First-principles data

We ran HSE06 on PN2H [P2/c] and found that its theoretical electronic band gap is 6.42 eV.

We ran r²SCAN on GdBa2O4 [I4/mmm] and found that its spin wave (SW) bandwidth W_SW is 37 meV.

We ran HSE06 on Sr2B2O5 [P21/c] and found that its high-frequency dielectric constant ε_∞ is 2.65, its index of refraction is 1.63, its double refraction is 0.091, its sub-bandgap reflectance is 0.057 and its electronic polarizability volume is 10.4 Å³ per formula unit.

When VPt8Zn2 [C2/m] is calculated with r²SCAN, the bulk resistivity times mean free path along the axis where the product is largest is 22.5 ×10⁻¹⁶ Ω m².

When PtMnCaGe2 [I-4m2] is calculated with r²SCAN, the formation energy from the elements is -0.70 eV/atom.

We ran r²SCAN+rVV10 on Fm-3m SrF2(111) on I4/mcm BaTe2(112), fit 2 and found that its work of separation W_sep is 0.402 J/m2, its shortest interatomic distance across the interface is 2.62 angstrom and its interface dipole barrier is -0.552 eV.

We ran r²SCAN+rVV10 on ScBa2Sb2 [Ibam] and found that its antimony 5p occupation number per atom is 4.6 and its Sb 5p-band center vs. E_F (occupied states) is -2.51 eV.

When Ga9Au2Y3 [Immm] is calculated with r²SCAN (remark: metallic, and in good metals electrons carry most of the heat), the Pugh's ratio B/G is 1.97, the longitudinal sound velocity v_L is 4.31 km/s, the shear wave velocity is 2.37 km/s, the mean acoustic wave velocity is 2.65 km/s, the T_Debye is 296 K and the minimum phonon thermal conductivity is 0.71 W/m·K.

We ran r²SCAN on Zn2PtSc [Pmmn] and found that its bulk elastic modulus is 121 GPa.

When K2HgZn2GeTe6 [C2/c] is calculated with r²SCAN+rVV10, the bulk elastic modulus is 22 GPa.

When Rb3PO4 [Pnma] is calculated with r²SCAN, the shear modulus is 17.5 GPa, the Young's modulus is 45.5 GPa, the negative ratio of transverse to axial strain is 0.30, the calculated density is 3.83 g/cm3, the bulk modulus B is 37.8 GPa and the universal anisotropy index (5G_V/G_R + K_V/K_R − 6) is 0.19.

We ran EV93 on Mn3Ge [P63/mmc] and found that its electronic density of states near the Fermi level (within about 0.2 eV) is 0.832 states/eV per atom, its spin polarisation in the vicinity of the Fermi level is 16.83 % and its largest single-site spin moment (m_max) is 1.628 μ_B. In the lab, it shows an ordered moment of 2.4 μB (D0_19, for Mn, 77 K, composition Mn3.4Ge).

We ran r²SCAN+rVV10 on Sc2O3(110) (bixbyite structure) covered by Pd(001) (remark: this method failed a lab check: a work of adhesion's change between two substrates) and found that its work of separation W_sep is 1.36 J/m2, its adhesion energy W_ad (capped at twice the metal's surface energy) is 1.36 J/m2 and its contact angle (CA) is 111 deg.

When the InAs0.3125P0.6875/In0.4375Al0.5625As interface grown on InP(001) is calculated with HSE06 with spin–orbit coupling, the band offset CBM(In0.4375Al0.5625As) − CBM(InAs0.3125P0.6875) is 0.467 eV, the band offset VBM(InAs0.3125P0.6875) − VBM(In0.4375Al0.5625As) is 0.041 eV, the theoretical energy gap of InAs0.3125P0.6875 is 1.020 eV and the theoretical energy gap of In0.4375Al0.5625As is 1.528 eV.

We ran r²SCAN+rVV10 on 59Al2O3–41La2O3 glass (mol%) (remark: a learned potential made the glass) and found that its Cahill-Pohl lower limit to the thermal conductivity at 300 K is 0.96 W/m·K, its glass-limit thermal conductivity from Cahill's formula for T ≫ Θ_D is 1.1 W/m·K, its compressional wave velocity is 5.48 km/s and its shear wave velocity is 2.88 km/s.

We ran HSE06 on F on the S site in ZnHg2S3 [Cmc21] (site 4a at 0 0.36 0.85) and found that its (1+/0) charge transition level above the VBM is 1.26 eV and its donor ionization energy (1+/0) is 0.00 eV.